Calculated properties

formula; symmetry; theory; result
Rb3Ba2RhO6; C2/m; r²SCAN shifted to the HSE06 gap; "calculated energy difference ΔE (absorption onset minus band gap) 0.12 eV; photon energy at which the direct absorption coefficient reaches 10 μm⁻¹ 1.66 eV; direct-transition absorption coefficient α(589 nm) 0.00 per μm; ideal PCE at 0.5 μm absorber thickness (direct transitions only) 18.3 %"
Ba2CaAl2P4; No. 12; r²SCAN+rVV10 shifted to the HSE06 gap; "calculated energy difference ΔE (absorption onset minus band gap) 0.29 eV; photon energy at which the direct absorption coefficient reaches 10 μm⁻¹ 2.46 eV; direct-transition absorption coefficient α(589 nm) 2.7 per μm; ideal PCE at 0.5 μm absorber thickness (direct transitions only) 21.6 %"
Rb2YScSe4; No. 10; r²SCAN+rVV10 shifted to the HSE06 gap; "calculated energy difference ΔE (absorption onset minus band gap) 0.73 eV; photon energy at which the direct absorption coefficient reaches 10 μm⁻¹ 3.35 eV; direct-transition absorption coefficient α(589 nm) 0.00 per μm; ideal PCE at 0.5 μm absorber thickness (direct transitions only) 4.3 %"
CdZn4S5; No. 156; r²SCAN shifted to the HSE06 gap; "calculated energy difference ΔE (absorption onset minus band gap) 0.27 eV; photon energy at which the direct absorption coefficient reaches 10 μm⁻¹ 4.33 eV; direct-transition absorption coefficient α(589 nm) 0.00 per μm; ideal PCE at 0.5 μm absorber thickness (direct transitions only) 7.8 %"
FeSc7Br12; No. 148; r²SCAN+rVV10 shifted to the HSE06 gap; "calculated energy difference ΔE (absorption onset minus band gap) 0.11 eV; direct-transition absorption coefficient α(589 nm) 8.4 per μm; ideal PCE at 0.5 μm absorber thickness (direct transitions only) 9.7 %"
Rb2Cu2HgCl6; No. 12; r²SCAN+rVV10 shifted to the HSE06 gap; "calculated energy difference ΔE (absorption onset minus band gap) 0.25 eV; photon energy at which the direct absorption coefficient reaches 10 μm⁻¹ 2.37 eV; direct-transition absorption coefficient α(589 nm) 5.8 per μm; ideal PCE at 0.5 μm absorber thickness (direct transitions only) 22.8 %"
Na2AgUS4; No. 10; r²SCAN shifted to the HSE06 gap; "calculated energy difference ΔE (absorption onset minus band gap) 0.10 eV; photon energy at which the direct absorption coefficient reaches 10 μm⁻¹ 2.13 eV; direct-transition absorption coefficient α(589 nm) 8.3 per μm; ideal PCE at 0.5 μm absorber thickness (direct transitions only) 28.7 %"
Tl3La3NpS8; No. 166; r²SCAN+rVV10 shifted to the HSE06 gap; "calculated energy difference ΔE (absorption onset minus band gap) 0.96 eV; photon energy at which the direct absorption coefficient reaches 10 μm⁻¹ 3.55 eV; direct-transition absorption coefficient α(589 nm) 0.00 per μm; ideal PCE at 0.5 μm absorber thickness (direct transitions only) 6.6 %"